Computed values

Q: What does r2SCAN+D4 give for C$_4$H$_{10}$N$_2$S$_4$ in P2$_1$/c, monoclinic (+3% [010]/[001] shear strain)?
A: The orientationally averaged effective hole mass (harmonic average) is 1.340 m_e.

Task: estimate the DFT-PBEsol result for La$_5$YAu$_4$Ga$_2$ in I4mm, tetragonal.
Answer: average volume per atom 25 Å³ per atom

Q: What does DFT-r2SCAN give for ZrNi$_2$Si$_3$ in I4/mmm, tetragonal?
A: The mean formation energy of a set of vacancies is 1.96 eV.

Q: What does r2SCAN+U give for MnTaVO$_6$ in P-31c, trigonal?
A: The Néel temperature is 26 K, the MFA critical temperature T$_c$ is 33 K, the paramagnetic Curie–Weiss temperature is 5.7 K, the spin-wave bandwidth is 4.4 meV, the maximum spin wave speed c$_{max}$ is 1.3 km s⁻¹ and the spin-wave velocity along the slowest direction is 0.98 km s⁻¹.

Q: What does DFT-r2SCAN give for CaB$_{12}$H$_{12}$ in C2/c, monoclinic (absolute temperature 300 K)?
A: The C$_V$ per unit volume is 1.59 MJ/(m³ K).

Task: estimate the r2SCAN + spin-orbit coupling result for SrMnPF in P4/nmm, tetragonal.
Answer: E$_{MCA}$ 0.14 meV per magnetic atom

Task: estimate the SCAN result for α-ThSi2-type LaSi$_2$ in I4$_1$/amd, tetragonal.
Answer: heat of formation -0.7 eV per atom
When LaSi2 (I41/amd) is measured, the formation enthalpy is -44.4 kcal/mol (298 K).

Task: estimate the r2SCAN+rVV10 result for Ga$_3$AsSe$_3$ in Cm, monoclinic.
Answer: modulus of rigidity (G) 29 GPa and Young's modulus 72 GPa

Task: estimate the DFT-r2SCAN result for Y$_6$Zn$_2$Ga in Immm, orthorhombic.
Answer: number of electrons in occupied 4d states per Y atom 2.1, centroid of the occupied Y 4d PDOS (E$_F$ = 0) -1.22 eV, number of electrons in occupied 3d states per Zn atom 9.9, centroid of the occupied Zn 3d PDOS (E$_F$ = 0) -7.18 eV, number of electrons in occupied 4s states per Ga atom 1.3 and centroid of the occupied Ga 4s PDOS (E$_F$ = 0) -6.14 eV

Task: estimate the DFT-r2SCAN result for NaGaIn$_2$F$_6$ in R-3m, rhombohedral.
Answer: mean electronic dielectric constant ε$_∞$ 3.292, orientationally averaged refractive index in the long-wavelength limit 1.815 and birefringence n$_∥$ − n$_⊥$ relative to the optic axis -0.001

Task: estimate the r2SCAN+rVV10 result for La2GeSe in P4/mmm.
Answer: ρ$_{calc}$ 6.09 g/cm^3, formation energy ΔE$_{cp}$ relative to the most competing phases -4 meV atom⁻¹, cohesive energy (E$_{coh}$) 5.50 eV per atom and density of states at the Fermi energy 0.23 per eV per atom

Q: What does DFT-r2SCAN give for TbAu3Al7 in No. 167?
A: The absorption cross section per particle volume (C$_{abs}$/V) for a small sphere immersed in water, 400 to 700 nm is 9.8 μm²/μm³ and the absorption cross section per particle volume (C$_{abs}$/V) for a small sphere immersed in water, 700 to 1350 nm is 3.4 μm²/μm³.

Q: What does DFT-r2SCAN give for BaCuSi$_2$P$_3$ in P2$_1$/m, monoclinic?
A: The 1D RMS atomic displacement (Ba, 0 K) is 4.4 pm and the 1D RMS atomic displacement (Ba, 300 K) is 12.2 pm.

Q: What does DFT-r2SCAN give for SrCa12 in I4/mmm?
A: The EFG tensor eigenvalue V$_{zz}$ for Sr is 1.25 ×10²¹ V/m², the strontium electric field gradient (EFG) asymmetry parameter is 0.00, the modulus of the strontium nuclear quadrupole coupling e²Qq/h is 9.26 MHz and the highest-frequency Sr NQR line is 1.54 MHz.

Q: What does DFT-r2SCAN give for Sc$_3$Ag$_2$Ga$_4$ in C2/m, monoclinic?
A: The ε$_1$ at 633 nm is -0.33 and the imaginary permittivity ε″ at 633 nm is 17.

Q: What does DFT-r2SCAN give for Zn$_3$Ga$_3$Sn in P6$_3$/mmc, hexagonal?
A: The average volume per atom is 18 Å³ per atom.